Simulation summary

BrI11Mg2Pb4 in Pm by r²SCAN+rVV10 → hole mass (harmonic mean over directions) 1.193 m_e, shear modulus (Hill average) 7.40 GPa, Young's modulus (Hill average) 19.10 GPa, Poisson's ratio (Hill average) 0.291
CsAlS2 in C2/c, -0.75% uniaxial strain along [010] by GGA-PBEsol → hole mass (harmonic mean over directions) 1.850 m_e, energy relative to the unstrained cell 0.125 meV/atom, uniaxial stress, positive in tension -0.146 GPa
CaO8Rb2Se2 in R-3m, biaxial ε∥ = -0.75%, (0001) plane by TASK (remark: doubtful) → hole mass (harmonic mean over directions) 5.688 m_e
Se2Sn4Te3Zn in R3m by AM05 (remark: doubtful: the gap is so narrow that the bands may be inverted) → hole mass (harmonic mean over directions) 0.358 m_e
chloranil (C6Cl4O2), (001) biaxial strain, ε∥ = +1.5%, ε⊥ = 0 by r²SCAN+rVV10 (remark: doubtful) → hole mass (harmonic mean over directions) 2.704 m_e
Ga4Al3N2As5 in Imm2 by LAK → hole mass (harmonic mean over directions) 0.215 m_e
C6H2B2Cl2Se4 in P-1, -1% biaxial strain in the (001) plane by HSE06+D3(BJ) (remark: doubtful) → hole mass (harmonic mean over directions) 2.522 m_e
HgInI in F-43m by vdW-DF2 → hole mass (harmonic mean over directions) 1.522 m_e
MgCd3S2Se2 in R3m by OFR2 (remark: doubtful: the gap is so narrow that the bands may be inverted) → hole mass (harmonic mean over directions) 0.564 m_e
silicon pyrophosphate in P63/m, biaxial ε∥ = +2%, (0001) plane by LDA (remark: doubtful) → hole mass (harmonic mean over directions) 1.806 m_e
Au2Se in Pn-3m by AM05 → hole mass (harmonic mean over directions) 0.725 m_e, elastic constant C11 53.01 GPa, elastic constant C12 51.45 GPa, elastic constant C44 -4.53 GPa
Ag3AsO3 in R3c, +0.75% biaxial strain in the (0001) plane by GGA-PBEsol → hole mass (harmonic mean over directions) 1.176 m_e, energy relative to the unstrained cell 0.302 meV/atom, mean in-plane stress, positive in tension 0.725 GPa
Cd3O2S2Zn in C2 by GGA-PBEsol → hole mass (harmonic mean over directions) 0.175 m_e, shear modulus (Hill average) 20.06 GPa, Young's modulus (Hill average) 55.83 GPa, highest zone-centre vibration of the computed cell 459.3 cm⁻¹, energy of mixing from Cd2OS and Zn2OS in the I-42d structure 0.149 meV/atom, Poisson's ratio (Hill average) 0.392
Bi3NbO7 in C2221, biaxial ε∥ = +2.4%, (010) plane by GGA-PBEsol → hole mass (harmonic mean over directions) 1.952 m_e, energy relative to the unstrained cell 10.24 meV/atom, mean in-plane stress, positive in tension 4.791 GPa
Mg2PbZn2Te5 in I-4m2, on the lattice of Mg2CdZn2Te5 by GGA-PBEsol → hole mass (harmonic mean over directions) 0.762 m_e
BaCrO4 in I41/a, -0.5% uniaxial strain along [100] by TM (remark: doubtful) → hole mass (harmonic mean over directions) 2.461 m_e
C4S6 in P21/c, pressurized to 3 GPa by r²SCAN+D3(BJ) → hole mass (harmonic mean over directions) 0.924 m_e
C3Si2Zr in Pmm2 by HLE17 → hole mass (harmonic mean over directions) 0.918 m_e
NbFeP in F-43m by LDA → hole mass (harmonic mean over directions) 0.876 m_e
AgN4NaTa2 in P1, pressurized to 4 GPa by GGA-PBEsol → hole mass (harmonic mean over directions) 1.228 m_e
CsS3 in P-1 by EV93 → hole mass (harmonic mean over directions) 2.312 m_e
tin monoxide in Pmn21, biaxial ε∥ = -0.5%, (100) plane by HSE06+D3(BJ) (remark: doubtful) → hole mass (harmonic mean over directions) 0.684 m_e
AsLi2S4Tl in I-42m, biaxial ε∥ = +1%, (100) plane by GGA-PBEsol (remark: doubtful) → hole mass (harmonic mean over directions) 0.702 m_e
C10H4Br4N2 in Cc, pressurized to 2 GPa by rVV10 → hole mass (harmonic mean over directions) 6.909 m_e